{"formula": "As1 In1 Se1", "sg": "Pnma, no. 62", "xc": "r²SCAN+rVV10", "unit-cell volume [Å³]": 343.9, "number of formula units Z": 4, "volume per atom [Å³]": 28.66}
{"formula": "zirconium vanadium carbide (Zr2VC3)", "sg": "P4/mmm, no. 123", "xc": "r²SCAN", "unit-cell volume [Å³]": 141.5, "number of atoms in the cell": 12, "volume per atom [Å³]": 11.79}
{"formula": "Fe3NiO6", "sg": "Pc", "xc": "PBE+U", "unit cell volume (Z = 2) [Å³]": 206.2}
{"formula": "Co-Pt compound Co2Pt9", "sg": "I4/mmm, no. 139", "xc": "r²SCAN", "unit cell volume [Å³]": 321.2, "number of formula units Z": 2, "volume per atom [Å³]": 14.60}
{"formula": "W-Mo compound W8Mo", "sg": "I4/mmm, no. 139", "xc": "GGA-PBEsol", "conventional cell volume (18 atoms) [Å³]": 281.7, "volume per atom [Å³]": 15.65}
{"formula": "barium hafnium tin oxide (Ba3HfSn2O9)", "sg": "Cmmm, no. 65", "xc": "GGA-PBE", "volume of the unit cell [Å³]": 441.8, "number of atoms in the cell": 30}
{"formula": "beryllium vanadium nitride (Be3VN3)", "sg": "P-6m2, no. 187", "xc": "r²SCAN", "unit-cell volume (Z = 1) [Å³]": 50.47}
{"formula": "zirconium iron nickel arsenide (Zr4FeNiAs2)", "sg": "Pm, no. 6", "xc": "GGA-PBEsol", "volume of the unit cell [Å³]": 137.5, "number of atoms in the cell": 8}
{"formula": "SrC2-II", "sg": "C2/c, no. 15", "xc": "DFT-LDA", "cell volume (12 atoms) [Å³]": 216.6, "volume per atom [Å³]": 18.05}
{"formula": "Br1 H4 P1", "sg": "P4/nmm, no. 129", "xc": "HSE06+D3", "volume of the conventional unit cell [Å³]": 156.9, "number of formula units Z": 2}
{"formula": "YMgAl", "sg": "P-62m", "xc": "GGA-PBEsol", "conventional cell volume (Z = 3) [Å³]": 208.2, "volume per atom [Å³]": 23.13}
{"formula": "strontium nitride (Sr2N)", "sg": "R-3m, no. 166", "xc": "PBE+D3(BJ)", "conventional cell volume (hexagonal axes) [Å³]": 257.8, "number of atoms in the cell": 9}
{"formula": "Mn-Co compound MnCo2", "sg": "P-3m1, no. 164", "xc": "MEAM (force field)", "unit cell volume [Å³]": 34.05, "number of atoms in the cell": 3}
{"formula": "Zr-Cd compound ZrCd", "sg": "P4/nmm, no. 129", "xc": "r²SCAN", "volume of the unit cell (Z = 2) [Å³]": 87.24}
{"formula": "Ge1 Pt3 Si4 Y2", "sg": "P-4m2, no. 115", "xc": "r²SCAN", "unit-cell volume [Å³]": 174.1, "number of atoms in the cell": 10}
{"formula": "Ge1 Mn5 Si2", "sg": "Amm2, no. 38", "xc": "r²SCAN+rVV10", "cell volume V (Z = 4) [Å³]": 413.8}